When MgPdIn4 (I4/mcm) is calculated with r²SCAN, the cell volume (Z = 4) is 533.8 Å³ and the volume per atom is 22.24 Å³.
We ran PBE on hexagonal LuPO₄ (P6₄22) and found that its cell volume is 252.5 Å³ and its number of atoms in the cell is 18.
We ran r²SCAN on W2CoB2 (Immm) and found that its cell volume is 101.6 Å³, its number of atoms in the cell is 10 and its volume per atom is 10.16 Å³.
When fluorite-type PtAl₂ is calculated with PBE, the cell volume is 210.0 Å³ and the number of formula units Z is 4.
When cubic platinum aluminum silicide (Pt₄Al₅Si₃) (P4̄3m) is calculated with r²SCAN, the cell volume (Z = 1) is 197.5 Å³.
We ran r²SCAN on monoclinic Ti₇Pt₃ intermetallic (C2/m) and found that its cell volume is 321.8 Å³, its number of atoms in the cell is 20 and its volume per atom is 16.09 Å³.
When K2NiF4-type K₂FeF₄ is calculated with r2SCAN+U, the cell volume is 224.0 Å³ and the number of formula units Z is 2.
When rhombohedral tantalum chromium carbide (TaCrC₂) (R3̄m) is calculated with SevenNet-l3i5 (machine-learned potential), the cell volume (hexagonal axes) is 118.7 Å³ and the number of atoms in the cell is 12.
When hexagonal zirconium tungsten nitride (ZrWN₂) (P6̄m2) is calculated with PET-OMAD-S (machine-learned potential), the cell volume (4 atoms) is 50.20 Å³ and the volume per atom is 12.55 Å³.
When monoclinic AgAl₃ intermetallic (C2/m) is calculated with PBE, the cell volume (Z = 4) is 268.3 Å³ and the volume per atom is 16.77 Å³.
We ran r²SCAN on orthorhombic PuFe₂AsN (Cmcm) and found that its cell volume (20 atoms) is 288.4 Å³.
When orthorhombic Y₂CoRhAl intermetallic (Imm2) is calculated with r²SCAN, the cell volume (10 atoms) is 194.3 Å³.
We ran r²SCAN on orthorhombic Pd₃Ag₅ intermetallic (Cmmm) and found that its cell volume is 260.6 Å³ and its number of formula units Z is 2.
When tetragonal cesium palladium zinc bromide (Cs₂PdZnBr₆) (I4/mmm) is calculated with PBEsol, the cell volume (Z = 2) is 621.3 Å³.
When cubic TaW₂Pt intermetallic (Fm3̄m) is calculated with r²SCAN, the cell volume is 261.3 Å³ and the number of formula units Z is 4.
We ran PBEsol on orthorhombic tantalum tungsten molybdenum arsenide (TaWMo₂As₄) (Amm2) and found that its cell volume is 258.0 Å³ and its number of formula units Z is 2.
When cubic yttrium carbide (YC₆) (Pm3̄m) is calculated with PBEsol, the cell volume is 62.23 Å³ and the number of formula units Z is 1.
When orthorhombic AgTiO₂F (Ima2) is calculated with optB86b-vdW, the cell volume (Z = 4) is 234.2 Å³ and the volume per atom is 11.71 Å³.
When zinc-blende Ge₀.₅Si₀.₅ (F4̄3m) is calculated with r²SCAN, the cell volume (8 atoms) is 170.5 Å³ and the volume per atom is 21.31 Å³.
When tetragonal La₂MgAg₄Ga₃ intermetallic (P4̄m2) is calculated with r²SCAN, the cell volume is 217.3 Å³ and the number of formula units Z is 1.
We ran HSE06 on tetragonal Ca₃BeN₂O (P4/mmm) and found that its cell volume (7 atoms) is 99.58 Å³.
When FeV2P2O10 (P21/c) is calculated with PBE+U, the cell volume (30 atoms) is 358.5 Å³.
When tetragonal Pb₅SnSe₃S₃ (P4/mmm) is calculated with PET-MAD-S 1.6 (machine-learned potential), the cell volume (12 atoms) is 334.2 Å³.
When trigonal HfOS (P3m1) is calculated with r2SCAN+rVV10, the cell volume is 50.55 Å³, the number of formula units Z is 1 and the volume per atom is 16.85 Å³.
When orthorhombic NiCdGa intermetallic (Amm2) is calculated with PET-OMat-S (machine-learned potential), the cell volume (12 atoms) is 210.7 Å³.
When 312 MAX phase Ti₃C₂Sn is calculated with HSE06, the cell volume (12 atoms) is 156.6 Å³.
We ran PBE on tetragonal Mn₂CuAuIn₈ intermetallic (P422) and found that its cell volume (12 atoms) is 254.8 Å³.
When monoclinic Ge₂BiSbSe₅ (Cm) is calculated with r²SCAN, the cell volume (Z = 2) is 495.8 Å³.
We ran EAM (force field) on cubic Na (Im3̄m) and found that its cell volume is 78.99 Å³ and its number of atoms in the cell is 2.
When monoclinic lead aluminum oxide (Pb₂Al₃O₆) (C2/c) is calculated with r²SCAN, the cell volume (Z = 4) is 598.4 Å³ and the volume per atom is 13.60 Å³.
When monoclinic Li₂In₂GeSe₆ (Cc) is calculated with r2SCAN+D4, the cell volume (Z = 4) is 1143 Å³.
We ran rVV10 on orthorhombic Sc₃VO₄Cl₄ (Fmm2) and found that its cell volume (48 atoms) is 870.2 Å³.